Calculated properties

At the HSE06+D3(BJ) level, 1T-tantalum(IV) selenide in #164 ([11̄00] axis strained uniaxially by +1%) shows a minimum optical phonon frequency ω_min at the Γ point (imaginary modes negative) of 163.4 cm^-1. At the r2SCAN level, La₃Co₃Sn in #176 shows an electric field gradient (EFG) Vzz at lanthanum nuclei of -11.4 ×10²¹ V/m², an asymmetry parameter η of the La EFG tensor of 0.07, a La quadrupolar coupling magnitude of 56.8 MHz, a highest nuclear quadrupole resonance frequency of lanthanum of 12.2 MHz, an electric field gradient (EFG) Vzz at cobalt nuclei of 4.34 ×10²¹ V/m² and an asymmetry parameter η of the Co EFG tensor of 0.00.